According to r²SCAN, harmonic, orthorhombic BeSiO3 in Aem2 has a ratio of upper to lower edge energy of the lowest-energy phonon gap with the r2SCAN meta-GGA (taken as 1 if gapless) of 1, a r2SCAN ZPE of 108.0 meV per atom and a vib. entropy (298 K, r2SCAN) of 55.0 J/(mol K).
At the PBEsol, harmonic, at constant volume level, 3R-CuRhO2 (element: Cu) shows a harmonic Cv(298 K) from PBEsol of 74.4 J/(mol K).
At the PET-OMAD-S (machine-learned potential) level, NaCl-type ScS shows a mean linear expansion coefficient α at room temperature of 10.57 ppm/K, an overall Grueneisen parameter (T = 300 K) of 1.539, a Cp at room temperature of 45.02 J/(mol K) and a S at 298.15 K of 49.60 J/(mol K).
According to a learned potential, harmonic, on a structure that the potential relaxed and DFT didn't, Ni3CdZn2 in P4/mmm has a first phononic band gap edge ratio from a machine-learned interatomic potential (upper/lower, 1 when there is no gap) of 1, a MLIP zero-point energy E_ZPE of 31.2 meV per atom and a vibrational entropy at 298 K from a machine-learning potential of 196.2 J/(mol K).
According to PBEsol, quasi-harmonic to first order, at constant pressure, with the electrons' part, if any, Sr3TbHg3Tl in R-3m has a Cp at room temperature (PBEsol) of 206.4 J/(mol K).
At the PET-OMAD-S (machine-learned potential) level, hexagonal Sn in P63/mmc shows a minimum optical phonon frequency ω_min at the Γ point (imaginary modes negative) of 25.68 1/cm, a mean linear expansion coefficient α at room temperature of 5.294 ppm/K, an overall Grueneisen parameter (T = 300 K) of 0.568, a Cp at room temperature of 24.24 J/(mol K) and a S at 298.15 K of 44.95 J/(mol K). Experiment gives Sn (I41/amd) a Grüneisen parameter of 2.03 and a standard entropy of 51.5 J/(mol K) (298.15 K). Experiment gives Sn (tetragonal, I41/amd) a linear thermal expansion coefficient of 23.4 10⁻⁶/K (293 K) and a heat capacity of 27.1 J/(mol K) (293 K).
At the PET-OMat, by thermodynamic integration level, hexagonal Sc3NiAl3Si2 in P-62m shows a melting temperature Tm calculated with a foundation potential of 1543 K, a heat of fusion by a universal potential of 289.8 kJ/mol and a solid-to-liquid volume change predicted by a foundation-model potential of 8.9 %.
According to a learned potential, harmonic, on a structure that the potential relaxed and DFT didn't, tetragonal NaPd2In in I4/mmm has a first phononic band gap edge ratio from a machine-learned interatomic potential (upper/lower, 1 when there is no gap) of 1.53, a MLIP zero-point energy E_ZPE of 27.1 meV per atom and a vibrational entropy at 298 K from a machine-learning potential of 149.2 J/(mol K).
At the PBEsol, harmonic level, Be2(BO3)(ClO2) in C2 shows a PBEsol first phonon gap edge ratio (upper/lower, 1 if gapless) of 1.06, a ZPE (PBEsol) of 105.0 meV per atom and a S_vib (298 K, PBEsol) of 126.9 J/(mol K).
At the PBEsol, harmonic level, orthorhombic Rb2P2S6 in Immm (element: Rb) shows a PBEsol first phonon gap edge ratio (upper/lower, 1 if gapless) of 1.11, a ZPE (PBEsol) of 41.2 meV per atom, a S_vib (298 K, PBEsol) of 357 J/(mol K), a harmonic Cv(298 K) from PBEsol of 218 J/(mol K) and a Rb-projected mean phonon frequency from PBEsol of 60 1/cm.
At the a learned potential, quasi-harmonic to first order, at constant pressure, on a structure that the potential relaxed and DFT didn't level, LaRu6Pd2Ga8 in I4/mmm shows a heat capacity at constant pressure at 300 K by a learned potential of 410 J/(mol K).
At the PET-OMAD-S (machine-learned potential) level, monoclinic Cd4SeS3 in Cm shows a mean linear expansion coefficient α at room temperature of 3.030 ppm/K, an overall Grueneisen parameter (T = 300 K) of 0.346, a Cp at room temperature of 187.52 J/(mol K) and a S at 298.15 K of 306.80 J/(mol K).
At the PBEsol level, NbW2 in I4/mmm shows a minimum optical phonon frequency ω_min at the Γ point (imaginary modes negative) of 159.3 1/cm, a mean linear expansion coefficient α at room temperature of 4.687 ppm/K, an α⊥c(300 K) of 4.486 ppm/K, a linear thermal expansivity along c at room temperature of 5.090 ppm/K, an overall Grueneisen parameter (T = 300 K) of 1.594 and a Cp at room temperature of 71.55 J/(mol K).
According to PET-OMAD-S (machine-learned potential), cubic Ba in Im-3m has a mean linear expansion coefficient α at room temperature of 41.75 ppm/K, an overall Grueneisen parameter (T = 300 K) of 1.215, a Cp at room temperature of 25.94 J/(mol K) and a S at 298.15 K of 63.06 J/(mol K). Experiment gives it a linear thermal expansion coefficient of 19 10⁻⁶/K (bcc, 273 to 373 K), a Grüneisen parameter of 0.9 (298 K, approximate), a heat capacity of 27.5 J/(mol K) and a standard entropy of 62.3 J/(mol K) (298 K).
At the a learned potential, harmonic, at constant volume, on a structure that the potential relaxed and DFT didn't level, NdC4SeI in Pm shows a harmonic phonon heat capacity at 298 K calculated with a machine-learned potential of 106.4 J/(mol K).
According to PET-OMAD-S (machine-learned potential), orthorhombic NiCu2 in Immm has a minimum optical phonon frequency ω_min at the Γ point (imaginary modes negative) of 156.0 1/cm, a mean linear expansion coefficient α at room temperature of 14.06 ppm/K, an overall Grueneisen parameter (T = 300 K) of 2.057, a Cp at room temperature of 71.55 J/(mol K) and a S at 298.15 K of 89.58 J/(mol K).